DFT results

r2SCAN+SOC predicts that conduction electrons in ordered Sr$_{0.75}$Ca$_{0.25}$S (space group #65) has a 600 K Seebeck coefficient when doped to 1e+18 carriers per cubic centimeter of -590 uV/K, a 600 K Seebeck coefficient when doped to 1e+19 carriers per cubic centimeter of -392 uV/K, a 600 K Seebeck coefficient when doped to 1e+20 carriers per cubic centimeter of -203 uV/K and a 600 K Seebeck coefficient when doped to 1e+21 carriers per cubic centimeter of -65 uV/K.
r2SCAN+SOC predicts that conduction electrons in post-perovskite calcium stannate has a 600 K Seebeck coefficient when doped to 1e+18 carriers per cubic centimeter of -451 uV/K, a 600 K Seebeck coefficient when doped to 1e+19 carriers per cubic centimeter of -257 uV/K and a 600 K Seebeck coefficient when doped to 1e+20 carriers per cubic centimeter of -96 uV/K.
HSE06+SOC predicts that electrons in Na5MoO4N (space group Cmcm) has a 600 K Seebeck coefficient when doped to 1e+18 carriers per cubic centimeter of -724 uV/K, a 600 K Seebeck coefficient when doped to 1e+19 carriers per cubic centimeter of -526 uV/K, a 600 K Seebeck coefficient when doped to 1e+20 carriers per cubic centimeter of -328 uV/K and a 600 K Seebeck coefficient when doped to 1e+21 carriers per cubic centimeter of -138 uV/K.
r2SCAN+SOC gives holes in Sc3AlO6 (space group R-3) a 600 K Seebeck coefficient when doped to 1e+18 carriers per cubic centimeter of 806 uV/K, a 600 K Seebeck coefficient when doped to 1e+19 carriers per cubic centimeter of 607 uV/K, a 600 K Seebeck coefficient when doped to 1e+20 carriers per cubic centimeter of 409 uV/K and a 600 K Seebeck coefficient when doped to 1e+21 carriers per cubic centimeter of 213 uV/K.
r2SCAN+SOC predicts that p-type conduction in ordered Mg$_{0.5}$Zn$_{0.5}$Se (space group #156) has a 600 K Seebeck coefficient when doped to 1e+18 carriers per cubic centimeter of 636 uV/K, a 600 K Seebeck coefficient when doped to 1e+19 carriers per cubic centimeter of 439 uV/K, a 600 K Seebeck coefficient when doped to 1e+20 carriers per cubic centimeter of 250 uV/K and a 600 K Seebeck coefficient when doped to 1e+21 carriers per cubic centimeter of 97 uV/K.
r2SCAN+SOC predicts that p-type conduction in RbAuBr$_{4}$ (rubidium tetrabromoaurate) (space group #14) (remark: The undoped crystal's own electrons and holes change the coefficient by 10 μV/K or more up to 10¹⁸ per cm³ at 900 K, and the second set's often at heavier doping and lower temperature too. Those values hang on the gap, and on giving electrons and holes the same relaxation time. r2SCAN usually makes a gap too narrow; The holes are so heavy that they may hop rather than move in bands, which the calculation assumes) has a 600 K Seebeck coefficient when doped to 1e+18 carriers per cubic centimeter of 810 uV/K, a 600 K Seebeck coefficient when doped to 1e+19 carriers per cubic centimeter of 612 uV/K, a 600 K Seebeck coefficient when doped to 1e+20 carriers per cubic centimeter of 414 uV/K and a 600 K Seebeck coefficient when doped to 1e+21 carriers per cubic centimeter of 217 uV/K.
r2SCAN+SOC predicts that p-type conduction in In$_{2}$Te$_{2}$Se (space group #9) has a 600 K Seebeck coefficient when doped to 1e+18 carriers per cubic centimeter of 571 uV/K, a 600 K Seebeck coefficient when doped to 1e+19 carriers per cubic centimeter of 376 uV/K, a 600 K Seebeck coefficient when doped to 1e+20 carriers per cubic centimeter of 203 uV/K and a 600 K Seebeck coefficient when doped to 1e+21 carriers per cubic centimeter of 75 uV/K.
HSE06+SOC predicts that electrons in Sr3Ga3Ge2TaO14 (space group P321) has a 600 K Seebeck coefficient when doped to 1e+18 carriers per cubic centimeter of -484 uV/K, a 600 K Seebeck coefficient when doped to 1e+19 carriers per cubic centimeter of -289 uV/K and a 600 K Seebeck coefficient when doped to 1e+20 carriers per cubic centimeter of -118 uV/K.
HSE06+SOC gives p-type conduction in BaAg$_{2}$SiSe$_{4}$ (space group #121) a 600 K Seebeck coefficient when doped to 1e+18 carriers per cubic centimeter of 474 uV/K, a 600 K Seebeck coefficient when doped to 1e+19 carriers per cubic centimeter of 279 uV/K and a 600 K Seebeck coefficient when doped to 1e+20 carriers per cubic centimeter of 112 uV/K.
HSE06+SOC predicts that holes in AgNO3 (space group R3c) has a 600 K Seebeck coefficient when doped to 1e+18 carriers per cubic centimeter of 848 uV/K, a 600 K Seebeck coefficient when doped to 1e+19 carriers per cubic centimeter of 649 uV/K, a 600 K Seebeck coefficient when doped to 1e+20 carriers per cubic centimeter of 451 uV/K and a 600 K Seebeck coefficient when doped to 1e+21 carriers per cubic centimeter of 253 uV/K.
HSE06+SOC gives p-type conduction in ordered GeSe$_{0.5}$S$_{1.5}$ (space group #8) a 600 K Seebeck coefficient when doped to 1e+18 carriers per cubic centimeter of 752 uV/K, a 600 K Seebeck coefficient when doped to 1e+19 carriers per cubic centimeter of 553 uV/K, a 600 K Seebeck coefficient when doped to 1e+20 carriers per cubic centimeter of 356 uV/K and a 600 K Seebeck coefficient when doped to 1e+21 carriers per cubic centimeter of 165 uV/K.
HSE06+SOC gives conduction electrons in Sr$_{3}$P$_{4}$O$_{13}$ (strontium tetraphosphate) (space group #2) a 600 K Seebeck coefficient when doped to 1e+18 carriers per cubic centimeter of -490 uV/K, a 600 K Seebeck coefficient when doped to 1e+19 carriers per cubic centimeter of -294 uV/K and a 600 K Seebeck coefficient when doped to 1e+20 carriers per cubic centimeter of -122 uV/K.
r2SCAN+SOC predicts that conduction electrons in MgSiAsP (space group #9) has a 600 K Seebeck coefficient when doped to 1e+18 carriers per cubic centimeter of -455 uV/K, a 600 K Seebeck coefficient when doped to 1e+19 carriers per cubic centimeter of -262 uV/K and a 600 K Seebeck coefficient when doped to 1e+20 carriers per cubic centimeter of -113 uV/K.
HSE06+SOC gives holes in Bi(HSeO3)(SeO3) (space group Cmc21) a 600 K Seebeck coefficient when doped to 1e+18 carriers per cubic centimeter of 746 uV/K, a 600 K Seebeck coefficient when doped to 1e+19 carriers per cubic centimeter of 548 uV/K, a 600 K Seebeck coefficient when doped to 1e+20 carriers per cubic centimeter of 351 uV/K and a 600 K Seebeck coefficient when doped to 1e+21 carriers per cubic centimeter of 164 uV/K.
r2SCAN+SOC predicts that conduction electrons in Sr$_{2}$LaTa$_{3}$O$_{11}$ (space group #71) has a 600 K Seebeck coefficient when doped to 1e+18 carriers per cubic centimeter of -700 uV/K, a 600 K Seebeck coefficient when doped to 1e+19 carriers per cubic centimeter of -502 uV/K, a 600 K Seebeck coefficient when doped to 1e+20 carriers per cubic centimeter of -307 uV/K and a 600 K Seebeck coefficient when doped to 1e+21 carriers per cubic centimeter of -129 uV/K.
r2SCAN+SOC gives conduction electrons in wurtzite-derived Mg$_{2}$SbN$_{3}$ a 600 K Seebeck coefficient when doped to 1e+18 carriers per cubic centimeter of -401 uV/K, a 600 K Seebeck coefficient when doped to 1e+19 carriers per cubic centimeter of -211 uV/K and a 600 K Seebeck coefficient when doped to 1e+20 carriers per cubic centimeter of -71 uV/K.
HSE06+SOC predicts that electrons in InB5O8(OH)2 (space group C2) has a 600 K Seebeck coefficient when doped to 1e+18 carriers per cubic centimeter of -621 uV/K, a 600 K Seebeck coefficient when doped to 1e+19 carriers per cubic centimeter of -423 uV/K, a 600 K Seebeck coefficient when doped to 1e+20 carriers per cubic centimeter of -232 uV/K and a 600 K Seebeck coefficient when doped to 1e+21 carriers per cubic centimeter of -76 uV/K.
r2SCAN+SOC predicts that p-type conduction in Zn$_{7}$P$_{10}$ (space group #43) has a 600 K Seebeck coefficient when doped to 1e+18 carriers per cubic centimeter of 683 uV/K, a 600 K Seebeck coefficient when doped to 1e+19 carriers per cubic centimeter of 485 uV/K, a 600 K Seebeck coefficient when doped to 1e+20 carriers per cubic centimeter of 292 uV/K and a 600 K Seebeck coefficient when doped to 1e+21 carriers per cubic centimeter of 124 uV/K.
HSE06+SOC gives conduction electrons in YRhTe (space group #216) a 600 K Seebeck coefficient when doped to 1e+18 carriers per cubic centimeter of -523 uV/K, a 600 K Seebeck coefficient when doped to 1e+19 carriers per cubic centimeter of -341 uV/K, a 600 K Seebeck coefficient when doped to 1e+20 carriers per cubic centimeter of -212 uV/K and a 600 K Seebeck coefficient when doped to 1e+21 carriers per cubic centimeter of -81 uV/K.
HSE06+SOC predicts that p-type conduction in TlAlCl$_{4}$ (thallium tetrachloroaluminate) (space group #62) has a 600 K Seebeck coefficient when doped to 1e+18 carriers per cubic centimeter of 715 uV/K, a 600 K Seebeck coefficient when doped to 1e+19 carriers per cubic centimeter of 517 uV/K, a 600 K Seebeck coefficient when doped to 1e+20 carriers per cubic centimeter of 319 uV/K and a 600 K Seebeck coefficient when doped to 1e+21 carriers per cubic centimeter of 128 uV/K.
r2SCAN+SOC predicts that p-type conduction in α-copper gallium oxide (remark: The undoped crystal's own electrons and holes change the coefficient by 10 μV/K or more up to 10¹⁸ per cm³ at 900 K, and the second set's often at heavier doping and lower temperature too. Those values hang on the gap, and on giving electrons and holes the same relaxation time. r2SCAN usually makes a gap too narrow. HSE06 gives these bands a gap of 2.43 eV) has a 600 K Seebeck coefficient when doped to 1e+18 carriers per cubic centimeter of 854 uV/K, a 600 K Seebeck coefficient when doped to 1e+19 carriers per cubic centimeter of 655 uV/K, a 600 K Seebeck coefficient when doped to 1e+20 carriers per cubic centimeter of 457 uV/K and a 600 K Seebeck coefficient when doped to 1e+21 carriers per cubic centimeter of 258 uV/K.
HSE06+SOC gives conduction electrons in ordered BaSe$_{0.2}$S$_{0.8}$ (space group #71) a 600 K Seebeck coefficient when doped to 1e+18 carriers per cubic centimeter of -588 uV/K, a 600 K Seebeck coefficient when doped to 1e+19 carriers per cubic centimeter of -391 uV/K, a 600 K Seebeck coefficient when doped to 1e+20 carriers per cubic centimeter of -202 uV/K and a 600 K Seebeck coefficient when doped to 1e+21 carriers per cubic centimeter of -64 uV/K.
HSE06+SOC gives p-type conduction in GaV$_{3}$O$_{9}$ (space group #15) (remark: The holes are so heavy that they may hop rather than move in bands, which the calculation assumes) a 600 K Seebeck coefficient when doped to 1e+18 carriers per cubic centimeter of 794 uV/K, a 600 K Seebeck coefficient when doped to 1e+19 carriers per cubic centimeter of 596 uV/K, a 600 K Seebeck coefficient when doped to 1e+20 carriers per cubic centimeter of 397 uV/K and a 600 K Seebeck coefficient when doped to 1e+21 carriers per cubic centimeter of 197 uV/K.
r2SCAN+SOC gives mobile holes (h⁺) in Ca2AuN (space group Cmcm) (remark: The undoped crystal's own electrons and holes change the coefficient by 10 μV/K or more up to 10²⁰ per cm³ at 300 K, up to 10²⁰ at 600 K and up to 10²¹ at 900 K, and the second set's often at heavier doping and lower temperature too. Those values, of which some even have their sign reversed, hang on the overlap, and on giving electrons and holes the same relaxation time. r2SCAN can close a real gap. HSE06 gives these bands no gap) a 600 K Seebeck coefficient when doped to 1e+19 carriers per cubic centimeter of 5 uV/K, a 600 K Seebeck coefficient when doped to 1e+20 carriers per cubic centimeter of 28 uV/K and a 600 K Seebeck coefficient when doped to 1e+21 carriers per cubic centimeter of 32 uV/K.